Calculated properties

r2SCAN predicts that the (100) surface of Ca2Ni2GaC [Immm] (8.0 Å film) has a workfunction of 3.55 eV.
r2SCAN gives the (11-23) facet of Zr6O [P-31m, trigonal] a workfunction of 3.52 eV.
r2SCAN predicts that the (100) surface of Sc2Se [Pnma] (14.4 Å film) has a workfunction of 3.47 eV.
r2SCAN gives the (31-2) facet of Zr2Hf3N4 [C2/m, monoclinic] a workfunction of 2.69 eV.
r2SCAN gives the (111) surface of FeSi-type OsSi [P213] (ending in Si over 3 Os) a workfunction of 5.19 eV.
r2SCAN predicts that the (11-20) facet of Tc2Mo2Ti2Sc [R-3m, rhombohedral] has a workfunction of 4.47 eV.
r2SCAN gives the (001) facet of AlRe2 [I4/mmm, tetragonal] a workfunction of 4.15 eV.
r2SCAN predicts that the (100) facet of GaCa3O [Pm-3m, cubic] (outermost layer Ca2O, subsurface CaGa) has a workfunction of 2.39 eV.
r2SCAN predicts that a film with its surfaces parallel to the (110) planes of BiTaTi2 (approx. thickness 12 Å, P instead of the outermost Bi) has a workfunction of 4.05 eV.
r2SCAN predicts that the (110) facet of Rh3ZrB [Pm-3m, cubic] (outermost layer 2 Rh, subsurface ZrRhB) has a workfunction of 3.97 eV.
HSE06 predicts that a film with its surfaces parallel to the (10-11) planes of vanadium diboride (VB2) (approx. thickness 8 Å, Hf instead of the outermost V) has a workfunction of 3.69 eV.
r2SCAN predicts that the (010) facet of Nb7O8 [Cmmm, orthorhombic] has a workfunction of 3.04 eV.